DFT results

Formula & Space group & Method & Remark & Result \\
\hline
UBi$_{3}$Na$_{3}$S$_{8}$ & R$\bar{3}$m, #166 & r2SCAN+rVV10 & - & energy above hull (E$_{hull}$) 22 meV per atom; E$_{coh}$ 3.83 eV/atom; mass density 5.27 g/cm³; formation enthalpy with spin-orbit coupling -0.979 eV/atom \\
NaPmS$_2$ & R$\bar{3}$m & DFT-r2SCAN & 4f levels left out & energy above hull (E$_{hull}$) 0.0 meV per atom; mass density 4.00 g/cm³ \\
C13H11FeN2O9 & P-1 & r2SCAN+rVV10 & - & energy above hull (E$_{hull}$) 226 meV per atom; E$_{coh}$ 5.15 eV/atom; mass density 1.86 g/cm³ \\
Bi$_7$ScTi$_6$O$_{24}$ & P1 & DFT-r2SCAN & - & energy above hull (E$_{hull}$) 7 meV per atom; E$_{coh}$ 5.51 eV/atom; mass density 7.50 g/cm³; formation enthalpy with spin-orbit coupling -2.358 eV/atom \\
Ba$_2$ZnCoO$_2$Te$_2$ & P3m1 & r2SCAN+rVV10 & - & energy above hull (E$_{hull}$) 59 meV per atom; E$_{coh}$ 4.46 eV/atom; mass density 5.68 g/cm³; formation enthalpy with spin-orbit coupling -1.723 eV/atom \\
RaIr$_2$O$_6$ & P$\bar{3}$1m & DFT-r2SCAN & - & energy above hull (E$_{hull}$) 0.0 meV per atom; E$_{coh}$ 5.02 eV/atom; mass density 8.33 g/cm³; formation enthalpy with spin-orbit coupling -1.425 eV/atom \\
KFe4(PO4)3 & P21/c & r2SCAN+U & - & energy above hull (E$_{hull}$) 3 meV per atom; mass density 3.56 g/cm³ \\
NaGeAs$_3$ & P2$_1$/m & r2SCAN+rVV10 & - & energy above hull (E$_{hull}$) 29 meV per atom; E$_{coh}$ 3.09 eV/atom; mass density 4.41 g/cm³ \\
SrCuNiF$_6$ & C2 & r2SCAN+U & - & energy above hull (E$_{hull}$) 42 meV per atom; mass density 4.27 g/cm³ \\
Cs3Ba2UTe6 & C2/m & r2SCAN+rVV10 & - & energy above hull (E$_{hull}$) 11 meV per atom; E$_{coh}$ 3.82 eV/atom; mass density 5.17 g/cm³; formation enthalpy with spin-orbit coupling -1.507 eV/atom \\
NbTe4I & P21/c & r2SCAN+rVV10 & - & energy above hull (E$_{hull}$) 0.0 meV per atom; E$_{coh}$ 3.42 eV/atom; mass density 6.05 g/cm³; formation enthalpy with spin-orbit coupling -0.373 eV/atom \\
Rb$_3$SrMg$_2$Cl$_9$ & P$\bar{3}$m1 & r2SCAN+rVV10 & - & energy above hull (E$_{hull}$) 34 meV per atom; E$_{coh}$ 3.73 eV/atom; mass density 2.85 g/cm³ \\
ordered BaHf$_{0.125}$Ti$_{0.875}$O$_3$ & I4mm & DFT-r2SCAN & - & energy above hull (E$_{hull}$) 6 meV per atom; E$_{coh}$ 6.52 eV/atom; mass density 6.31 g/cm³; formation enthalpy with spin-orbit coupling -3.433 eV/atom \\
AuIrS$_2$ & P2/c & DFT-r2SCAN & - & energy above hull (E$_{hull}$) 73 meV per atom; E$_{coh}$ 4.48 eV/atom; mass density 10.08 g/cm³; formation enthalpy with spin-orbit coupling -0.358 eV/atom \\
Sr5Ti5O13 & P-1 & r2SCAN+U & - & energy above hull (E$_{hull}$) 62 meV per atom; mass density 4.85 g/cm³ \\
Ba$_2$BiPdO$_6$ & C2/m & DFT-r2SCAN & - & energy above hull (E$_{hull}$) 112 meV per atom; E$_{coh}$ 4.47 eV/atom; mass density 7.05 g/cm³; formation enthalpy with spin-orbit coupling -1.673 eV/atom \\
Ba2NiRhO6 & Fm-3m & r2SCAN+U & - & energy above hull (E$_{hull}$) 19 meV per atom; mass density 6.84 g/cm³ \\
Fr3CeF7 & Cm & r2SCAN+U & - & energy above hull (E$_{hull}$) 0.0 meV per atom; mass density 5.55 g/cm³ \\
ScIBr & P2$_1$/m & r2SCAN+rVV10 & - & energy above hull (E$_{hull}$) 8 meV per atom; E$_{coh}$ 3.92 eV/atom; mass density 4.49 g/cm³; formation enthalpy with spin-orbit coupling -1.528 eV/atom \\
Mn$_2$PtS$_6$ & C2/m & r2SCAN+rVV10 & - & energy above hull (E$_{hull}$) 20 meV per atom; E$_{coh}$ 4.16 eV/atom; mass density 4.80 g/cm³; formation enthalpy with spin-orbit coupling -0.663 eV/atom \\
AgBrCl$_6$ & P$\bar{1}$ & r2SCAN+rVV10 & - & energy above hull (E$_{hull}$) 85 meV per atom; E$_{coh}$ 1.81 eV/atom; mass density 3.29 g/cm³ \\
Rb2CuCl4 & Cmce & r2SCAN+U+rVV10 & - & energy above hull (E$_{hull}$) 0.0 meV per atom; mass density 3.22 g/cm³ \\
CsTlMnCl$_4$ & P2$_1$/m & r2SCAN+U+rVV10 & - & energy above hull (E$_{hull}$) 54 meV per atom; mass density 4.14 g/cm³; formation enthalpy with spin-orbit coupling -1.666 eV/atom \\
Tl$_2$CuSbS$_4$ & I$\bar{4}$ & r2SCAN+rVV10 & - & energy above hull (E$_{hull}$) 47 meV per atom; E$_{coh}$ 3.32 eV/atom; mass density 5.90 g/cm³; formation enthalpy with spin-orbit coupling -0.282 eV/atom \\